{"formula": "amorphous Zr51La20Ta19Cu10", "xc": "r2SCAN", "remark": "a learned potential made the glass; the alloy has partly unmixed; not converged", "thermopower at 300 K [μV/K]": 0.1}